TaIrCu2 (space group #123) | PET-OMAD-S (machine-learned potential) (remark: without LO-TO splitting) | top optical phonon 223 cm⁻¹
ZrNb2C (space group #194) | PBEsol (remark: without LO-TO splitting) | top optical phonon 635 cm⁻¹